We ran PBEsol on CaZnGa [P6₃/mmc, hexagonal] and found that its volume of the unit cell is 123.0 Å³ and its number of formula units Z is 2. When Th4Pt3Au [Imm2] is calculated with r2SCAN, the volume of the unit cell is 402.9 Å³ and the number of atoms in the cell is 16. We ran PBEsol on Mn₃Fe₃Co₂Pt₂ [P4mm, tetragonal] and found that its volume of the unit cell (10 atoms) is 121.0 Å³. We ran r2SCAN on CsRbCd2As2 [P-3m1] and found that its volume of the unit cell is 202.6 Å³, its number of formula units Z is 1 and its volume per atom is 33.77 Å³. We ran PBE on GaAlNAs [Pmm2, orthorhombic] and found that its volume of the unit cell (Z = 1) is 66.30 Å³. When Bi2InGaO6 [R3] is calculated with PBE, the volume of the unit cell (hexagonal axes) is 428.1 Å³ and the number of atoms in the cell is 30. We ran r²SCAN+rVV10 on BaCaGeO₄ [Pnma, orthorhombic] and found that its volume of the unit cell is 474.6 Å³ and its number of formula units Z is 4. We ran PBE on ScCu₂InO₄ [P3̄m1, trigonal] and found that its volume of the unit cell (8 atoms) is 108.9 Å³. When Sn3Si5Ge4 [P31m] is calculated with r2SCAN, the volume of the unit cell (Z = 1) is 293.2 Å³. We ran r2SCAN on Mg4RuAg3 [P4/mmm] and found that its volume of the unit cell is 137.1 Å³ and its number of atoms in the cell is 8. When SbAlBr₆ [C2/m, monoclinic] is calculated with PET-OMat-S+D3(BJ) (machine-learned potential), the volume of the unit cell is 1102 Å³ and the number of formula units Z is 4. When In₂Te₃ [Imm2, orthorhombic] is calculated with HSE06, the volume of the unit cell (10 atoms) is 373.6 Å³ and the volume per atom is 37.36 Å³. When HgCdO2 [C2/m] is calculated with r²SCAN+D4, the volume of the unit cell is 123.4 Å³ and the number of formula units Z is 2. When BiCuTeO₆ [P4₂nm, tetragonal] is calculated with r²SCAN+U, the volume of the unit cell is 222.3 Å³ and the number of atoms in the cell is 18. We ran PBE on Li₂Mg₃As₂S [P4/mmm, tetragonal] and found that its volume of the unit cell (8 atoms) is 145.1 Å³ and its volume per atom is 18.13 Å³. When Sc₈O₇ [P2/c, monoclinic] is calculated with r2SCAN, the volume of the unit cell (30 atoms) is 354.6 Å³ and the volume per atom is 11.82 Å³. We ran PBE on Y₃TlZnAs₃P [R3m, rhombohedral] and found that its volume of the unit cell (hexagonal axes, Z = 3) is 863.8 Å³. When Cd₃ZnS₃Te [P3m1, trigonal] is calculated with PBEsol, the volume of the unit cell is 203.3 Å³, the number of formula units Z is 1 and the volume per atom is 25.41 Å³. When Ru₂Al₂Ge [P3̄m1, trigonal] is calculated with PBEsol, the volume of the unit cell (Z = 1) is 76.44 Å³ and the volume per atom is 15.29 Å³. We ran HSE06 on NbAl₈ [I4/mmm, tetragonal] and found that its volume of the unit cell (18 atoms) is 292.9 Å³ and its volume per atom is 16.27 Å³. We ran r²SCAN+rVV10 on RbNa₂Nb₃O₉ [P3c1, trigonal] and found that its volume of the unit cell (30 atoms) is 377.1 Å³. We ran PBEsol on Sc₂GeSiO₇ [Cm, monoclinic] and found that its volume of the unit cell (22 atoms) is 263.1 Å³. When MgBeS₂ [Pna2₁, orthorhombic] is calculated with r2SCAN, the volume of the unit cell (16 atoms) is 291.0 Å³. When Li₂PbI₄ [C2/m, monoclinic] is calculated with r²SCAN+rVV10, the volume of the unit cell (14 atoms) is 486.9 Å³. We ran r2SCAN on SnZrGe₂O₇ [C2, monoclinic] and found that its volume of the unit cell is 300.9 Å³, its number of atoms in the cell is 22 and its volume per atom is 13.68 Å³. When TiSeS₂ [P2₁/m, monoclinic] is calculated with HSE06, the volume of the unit cell (Z = 2) is 169.7 Å³ and the volume per atom is 21.21 Å³. When karrooite (MgTi₂O₅) [Cmcm, orthorhombic] is calculated with SevenNet-0 (machine-learned potential), the volume of the unit cell is 374.3 Å³ and the number of formula units Z is 4. When GeSiO₄ [C2, monoclinic] is calculated with rigid-ion Morse (force field), the volume of the unit cell is 422.8 Å³, the number of formula units Z is 4 and the volume per atom is 17.62 Å³. We ran PBEsol on ordered In₀.₄Ga₀.₂Al₀.₄As [C2, monoclinic] and found that its volume of the unit cell is 496.0 Å³ and its number of atoms in the cell is 20. We ran PBEsol on Hf₃FeCo₂ [P3̄m1, trigonal] and found that its volume of the unit cell (Z = 2) is 179.9 Å³. We ran r2SCAN on RuCoNi₂Si₈ [Cmmm, orthorhombic] and found that its volume of the unit cell is 318.1 Å³ and its number of formula units Z is 2. When Sc4B3C4 [Cmmm] is calculated with r2SCAN, the volume of the unit cell (Z = 2) is 248.2 Å³.